Calculated properties

We ran r2SCAN+rVV10 on BaSb$_3$ (C2/m) and found that its partial DOS of Ba 5d states at E$_F$ per eV and Ba atom is 0.073, its partial DOS of Sb 5s states at E$_F$ per eV and Sb atom is 0.012 and its partial DOS of Sb 5p states at E$_F$ per eV and Sb atom is 0.12.
When La5Sb2NSe (P4/mmm) is calculated with r2SCAN+rVV10, the N(E$_F$) is 0.75 per eV per atom.
When Rb$_5$CsO$_2$ (Amm2) is calculated with r2SCAN+rVV10, the formation energy relative to the convex hull is 13 meV per atom, the atomization energy per atom is 2.18 eV atom⁻¹ and the ρ$_{calc}$ is 2.31 g cm⁻³.
When the (100) surface of BaAg2Te2 (Pnma) (ending in Ba over Te) is calculated with r2SCAN+rVV10, the outward relaxation of surface Ba atoms relative to the slab center is -1.06 Å.
We ran r²SCAN on Pt$_2$LaSr$_3$ (C2/m) and found that its shear modulus is 13.0 GPa, its elastic modulus is 33.7 GPa, its Poisson ratio is 0.30, its ρ$_{calc}$ is 6.06 g cm⁻³, its B is 26.8 GPa and its universal anisotropy factor A$_U$ is 0.87.
When Pt6Zn5Ge (Immm) is calculated with r²SCAN, the partial DOS of Pt 5d states at E$_F$ per eV and Pt atom is 0.20, the partial DOS of Zn 3d states at E$_F$ per eV and Zn atom is 0.008, the partial DOS of Ge 4s states at E$_F$ per eV and Ge atom is 0.10 and the partial DOS of Ge 4p states at E$_F$ per eV and Ge atom is 0.28.
We ran r2SCAN+rVV10 on Ag(110)/1L-WSi$_2$N$_4$ and found that its W$_{ad}$ (unrelaxed) is 0.422 J/m^2, its equilibrium interlayer distance d$_{eq}$ is 2.92 Å, its WF of the contact is 4.20 eV and its change in E$_{vac}$ after adding the 2D layer is -0.809 eV.
We ran r²SCAN on an In$_2$Mg$_4$N(110) slab (I4$_1$/amd) (4.6 Å thick) and found that its density of states within about 0.2 eV of the Fermi energy is 0.313 states/eV per atom.
When CaUF6 (Fm-3m) is calculated with HSE, the max. abs. magnetic moment per U atom (within atomic spheres) is 1.67 μ_B.
When Zn$_3$LiRbO$_4$ (Cm) is calculated with HSE, the formation enthalpy is -1.5 eV atom⁻¹.
When p-type transport in Sr$_2$Sb$_2$O$_2$S$_3$ (C2/m) is calculated with r2SCAN with spin–orbit coupling, the Seebeck coefficient (1e+18 cm⁻³ doping, 900 K) is 636 uV/K, the Seebeck coefficient (1e+19 cm⁻³ doping, 900 K) is 441 uV/K, the Seebeck coefficient (1e+20 cm⁻³ doping, 900 K) is 253 uV/K and the Seebeck coefficient (1e+21 cm⁻³ doping, 900 K) is 103 uV/K.
When Al$_3$ZnPd$_2$Hf$_3$ (P$\bar{6}$2m) is calculated with r²SCAN, the magnitude of C$_Q$(Pd) is 58.3 MHz, the highest nuclear quadrupole resonance frequency of palladium is 17.5 MHz, the electric field gradient (EFG) V$_{zz}$ at zinc nuclei is 0.73 ×10²¹ V/m², the η$_Q$(Zn) is 0.00, the magnitude of C$_Q$(Zn) is 2.16 MHz and the highest nuclear quadrupole resonance frequency of zinc is 0.647 MHz.
We ran r²SCAN on GaAuV$_2$ (P4/nmm) and found that its average net Bader charge per V atom is 0.69 e, its average net Bader charge per Au atom is -0.76 e and its average net Bader charge per Ga atom is -0.62 e.
When a neutral vacant N site (Va$_{N}$) (site 3 of 4) in Al$_3$Ga$_3$N$_4$P$_2$ (P3m1) (36-atom cell, chemical potentials of the pure elements) is calculated with GGA-PBEsol, the energy of formation is 3.7 eV.
When fluorite TbO$_2$ (4f electrons not frozen in the core) is calculated with PBEsol+U, the unit cell dimension a is 5.265 Å. In the lab, TbO2 (Fm-3m) shows a = 5.213 Å (fluorite, 298 K).
When SrMnO2I (Cmcm) is calculated with r2SCAN with spin–orbit coupling, the magnetocrystalline anisotropy K is 0.89 MJ/m³ and the magnetocrystalline energy is 0.60 meV per magnetic atom.